NbZrCN (Pmma, no. 51)
functional: GGA-PBEsol
Debye temperature from elastic wave velocities: 669.8 K

NiCo$_{2}$F$_{6}$ (nickel cobalt fluoride) (P4$_{2}$/mnm, no. 136), evaluated at temperature T = 300 K
functional: r2SCAN+U
50% thermal conductivity accumulation frequency: 84 1/cm
90% thermal conductivity accumulation frequency: 205 1/cm

NiPt2Se6 (C2/m), at 300 K
functional: r2SCAN+rVV10
phonon thermal conductivity (κ$_{ph}$): 27 W/(m K)
lattice thermal conductivity without isotope scattering: 28 W/(m K)
lattice thermal conductivity κ$_{L}$ for 100 nm grains: 11 W/(m K)
lattice thermal diffusivity α$_{L}$: 15 mm²/s
C$_{V}$ per unit volume: 1.80 MJ/(m³ K)
heat-capacity-weighted anharmonic phonon linewidth as a percentage of frequency: 0.47

BaSrSn$_{2}$N$_{4}$ (barium strontium tin nitride) (I$\bar{4}$, no. 82)
functional: MACE-MPA-0 (machine-learned potential)
formation enthalpy: -0.33 eV/atom

Cs$_{2}$AgPdO$_{4}$ (cesium silver palladium oxide) (Amm2, no. 38)
functional: HSE
theoretical minimum direct energy gap: 1.62 eV

okayamalite (Ca$_{2}$SiB$_{2}$O$_{7}$), germanium-on-boron substitution, in the growth limit that most favours this defect
functional: r2SCAN with HSE06 band edges
defect formation enthalpy with the Fermi energy at midgap: 2.08 eV

Cd$_{4}$SnSe$_{4}$Te (R3m, no. 160), in the SnGe$_{4}$Se$_{4}$Te lattice
functional: r2SCAN+rVV10
density of states within about 0.2 eV of the Fermi energy: 0.130 states/eV per atom

Bi$_{2}$OS$_{2}$ (P4/nmm, no. 129), sulfur-on-bismuth antisite defect, 2c site (0.25, 0.25, 0.63), most favorable growth conditions for this defect
functional: r2SCAN+rVV10 with HSE06 band edges
defect formation enthalpy with the Fermi energy at midgap: 1.81 eV

AgHfVO$_{5}$ (silver hafnium vanadium oxide) (C2/c, no. 15), holes in the valence band
functional: HSE06 + SOC
remark: The holes are so heavy that they may hop rather than move in bands, which the calculation assumes
maximum S²σ/τ at room temperature: 11 ×10¹⁰ W/(m K² s)
maximum S²σ/τ at 600 K: 12 ×10¹⁰ W/(m K² s)
maximum S²σ/τ at 900 K: 11 ×10¹⁰ W/(m K² s)

CuAsO$_{2}$ (P$\bar{1}$, no. 2)
functional: r2SCAN+rVV10
formation enthalpy: -0.90 eV/atom

alpha-SnO (P4/nmm)
functional: r2SCAN with the gap of HSE06, with independent particles
Im(ñ) of the film at 365 nm: 0.88
n$_{film}$(365 nm): 3.64

H$_{4}$FeO$_{2}$Br$_{2}$ (C2/m, no. 12)
functional: LDA+U
lowest zone-center optical phonon frequency (negative if imaginary): 28.75 1/cm